DFT results

trigonal Tl2Se (space group P31m, #157)
functional: r²SCAN+rVV10
unit cell volume (9 atoms): 277.5 Å³
volume per atom: 30.83 Å³

monoclinic Lu3ScC2Cl4 (space group Pm, #6)
functional: r²SCAN+D3(BJ)
unit cell volume (Z = 1): 195.3 Å³

cubic KCuO2 (space group Fd-3m, #227)
functional: r²SCAN+U
unit cell volume (64 atoms): 770.6 Å³

triclinic CuWO4 (space group P-1, #2)
functional: r²SCAN
unit cell volume (12 atoms): 133.7 Å³
volume per atom: 11.14 Å³

6R-TaS2 (space group R3m)
functional: r²SCAN+D3(BJ)
unit cell volume (hexagonal axes, Z = 6): 346.2 Å³
volume per atom: 19.24 Å³

tetragonal ZrNb2B2 (space group P4/mbm, #127)
functional: r²SCAN
unit cell volume: 133.5 Å³
number of atoms in the cell: 10
volume per atom: 13.35 Å³

tetragonal MgAl2GeAs4 (space group I-4, #82)
functional: r²SCAN
unit cell volume (Z = 2): 379.5 Å³

B1 SiC
functional: GGA-PBE
unit cell volume (8 atoms): 66.72 Å³
volume per atom: 8.340 Å³

hexagonal Cd3S2Te (space group P63mc, #186)
functional: r²SCAN+rVV10
unit cell volume: 336.0 Å³
number of formula units Z: 2

trigonal Zr3S5Te (space group P31m, #157)
functional: r²SCAN+rVV10
unit cell volume: 223.7 Å³
number of atoms in the cell: 9
volume per atom: 24.85 Å³

BaC (space group Amm2)
functional: r²SCAN+rVV10
unit cell volume: 231.7 Å³
number of formula units Z: 4

tetragonal Sc2BSi2 (space group I4/mmm, #139)
functional: GGA-PBEsol
unit cell volume: 174.0 Å³
number of atoms in the cell: 10

Mg2SbAsSe6 (space group R3)
functional: LDA
unit cell volume (hexagonal axes): 727.1 Å³
number of formula units Z: 3

monoclinic PbNb2O6 (space group C2/m, #12)
functional: LDA+U
unit cell volume: 260.1 Å³
number of formula units Z: 2
volume per atom: 14.45 Å³

Ti5Ta5N8 (space group P63/mmc)
functional: r²SCAN
unit cell volume: 392.4 Å³
number of formula units Z: 2
volume per atom: 10.90 Å³

cubic IrTe2 (space group Pa-3, #205)
functional: PET-OMat-S (machine-learned potential)
unit cell volume (12 atoms): 279.8 Å³
volume per atom: 23.32 Å³